Computed values

| Formula | Space group | Method | Result |
|---|---|---|---|
| Zn₃WN₄ | I4̄2m, no. 121 | PET-OMAD-S (machine-learned potential) | unit cell volume 192.6 Å³; number of atoms in the cell 16; volume per atom 12.04 Å³ |
| CaPbF₄ | P4/nmm, no. 129 | PBE+D3(BJ) | volume of the conventional unit cell (Z = 2) 189.7 Å³ |
| GaZn₅ | P3̄m1, no. 164 | PBEsol | conventional cell volume (6 atoms) 88.25 Å³; volume per atom 14.71 Å³ |
| LuO₂ | C2/m, no. 12 | MACE-MPA-0+D3(BJ) (machine-learned potential) | volume of the unit cell (12 atoms) 144.1 Å³ |
| SrYAl₃O₇ | Cmm2, no. 35 | r2SCAN | conventional cell volume (48 atoms) 620.2 Å³; volume per atom 12.92 Å³ |
| Ba₂RuH₆ | Fm3̄m, no. 225 | r2SCAN | unit cell volume (36 atoms) 518.0 Å³ |
| antifluorite disodium oxide | - | HSE06+D3 | volume of the unit cell 155.4 Å³; number of atoms in the cell 12; volume per atom 12.95 Å³ |
| PtAl | R3̄m, no. 166 | TPSS | conventional cell volume (hexagonal axes) 89.42 Å³; number of formula units Z 3 |